Calculated properties

Sc3CP (space group Cmcm) by r2SCAN -> unit cell volume 333.0 Å³, number of atoms in the cell 20
CdZn5S3Te3 (space group P3m1) by PBEsol -> unit cell volume 291.7 Å³, number of atoms in the cell 12
Zr5Al2Sn (space group I4/mcm) by r2SCAN -> unit cell volume 686.7 Å³, number of formula units Z 4, volume per atom 21.46 Å³
K2LiSbCl6 (space group Fm-3m) by PET-OMat-S (machine-learned potential) -> unit cell volume 1135 Å³, number of formula units Z 4
Mg5Au3 (space group I4/mcm) by PBEsol -> unit cell volume (Z = 4) 594.8 Å³
SrCa2Pd6Pt3 (space group R-3m) by r2SCAN -> unit cell volume (hexagonal axes, 36 atoms) 670.3 Å³
Mg2InSbO6 (space group R3) by r2SCAN -> unit cell volume (hexagonal axes, 30 atoms) 336.3 Å³
La3Pd4Cd4 (space group Immm) by SevenNet-0 (machine-learned potential) -> unit cell volume 518.7 Å³, number of formula units Z 2
CsTlRuF6 (space group Imm2) by r2SCAN -> unit cell volume 762.5 Å³, number of atoms in the cell 36, volume per atom 21.18 Å³
PbHg2ZnSe4 (space group Pm) by HSE06 -> unit cell volume 234.4 Å³, number of atoms in the cell 8
Ta3W2V (space group P4/mmm) by PBEsol -> unit cell volume 97.03 Å³, number of formula units Z 1
Hf4AlC3 (space group P63/mmc) by PET-OMAD-S (machine-learned potential) -> unit cell volume 229.6 Å³, number of atoms in the cell 16
Ru3S5F2 (space group R-3) by r2SCAN+rVV10 -> unit cell volume (hexagonal axes) 3427 Å³, number of atoms in the cell 240
Ga2Al2P3Bi (space group P3m1) by LDA -> unit cell volume 177.5 Å³, number of formula units Z 1
Rh3NiGa2 (space group P-3m1) by r2SCAN -> unit cell volume (6 atoms) 78.91 Å³
BiAsSeTe2 (space group R-3m) by SCAN+rVV10 -> unit cell volume (hexagonal axes) 879.6 Å³, number of formula units Z 6, volume per atom 29.32 Å³